First-principles data

crystal, space group, functional, total magnetic moment per formula unit [μB]
NaW2O4I4Cl, Cc, r²SCAN+rVV10, 0.00